DFT results

- AgCuO2 in P21/c: PBEsol+DMFT linear specific heat coefficient γ 4.028 mJ/(mol K²)
- TiPtTe4 in P2/m: PBEsol+DMFT linear specific heat coefficient γ 10.758 mJ/(mol K²)
- Pd8Ga in I4/mmm: PBEsol+DMFT linear specific heat coefficient γ 25.101 mJ/(mol K²)
- Nb3CoAl3Ge2 in P-62m: PBEsol+DMFT linear specific heat coefficient γ 7.083 mJ/(mol K²)
- TiCo5 in F-43m, biaxially strained by +1.5% in the (001) plane: PBEsol+DMFT linear specific heat coefficient γ 86.76 mJ/(mol K²)
- Ba2Ni2In in R-3m, under 4 GPa pressure: PBEsol+DMFT linear specific heat coefficient γ 12.185 mJ/(mol K²)
- V3Ta2Al in P4/mmm: PBEsol+DMFT linear specific heat coefficient γ 16.890 mJ/(mol K²)
- CuNiP in F-43m: PBEsol+DMFT linear specific heat coefficient γ 4.878 mJ/(mol K²)
- Ti2AlAg in P4/mmm: PBEsol+DMFT linear specific heat coefficient γ 18.252 mJ/(mol K²)
- CrPt5 in P4/mmm, +1% (001) biaxial strain, out-of-plane dimension fixed: PBEsol+DMFT linear specific heat coefficient γ 30.900 mJ/(mol K²)
- Au2RuBr6 in R-3: PBEsol+DMFT linear specific heat coefficient γ 33.993 mJ/(mol K²)
- Ir2CoAl3 in P4/mmm: PBEsol+DMFT linear specific heat coefficient γ 6.294 mJ/(mol K²)
- NiSbO4 in I41md, lattice parameters set to NiPO4 values: PBEsol+DMFT linear specific heat coefficient γ 21.042 mJ/(mol K²)
- VMoWSi3C6 in P3m1, superlattice, 1/1 stacking: PBEsol+DMFT linear specific heat coefficient γ 12.80 mJ/(mol K²)
- Ti2Co7 in Fmmm: PBEsol+DMFT linear specific heat coefficient γ 80.154 mJ/(mol K²)
- MoAg in Pm-3m: PBEsol+DMFT linear specific heat coefficient γ 9.178 mJ/(mol K²)
- V2ZnO in Cmcm: PBEsol+DMFT linear specific heat coefficient γ 7.232 mJ/(mol K²)
- Ta2VWN4 in P3m1, -3.6% (0001) biaxial strain, out-of-plane dimension fixed: PBEsol+DMFT linear specific heat coefficient γ 4.488 mJ/(mol K²)
- MoRh2Zn in P4/mmm, (110) surface plane, film thickness 3.9 Å: PBEsol+DMFT linear specific heat coefficient γ 13.280 mJ/(mol K²)
- MgNi2Al in Fm-3m: PBEsol+DMFT linear specific heat coefficient γ 5.728 mJ/(mol K²)
- TaMoFe4 in P-3m1, -1.2% biaxial strain in the (0001) plane: PBEsol+DMFT linear specific heat coefficient γ 35.898 mJ/(mol K²)
- W2Mo2RuRhCo10 in Imm2: PBEsol+DMFT linear specific heat coefficient γ 55.84 mJ/(mol K²)
- FePdSb4 in P21/c, (010) surface, 6.4 Å film: PBEsol+DMFT linear specific heat coefficient γ 15.780 mJ/(mol K²)
- NaRuFeP2 in C2: PBEsol+DMFT linear specific heat coefficient γ 9.390 mJ/(mol K²)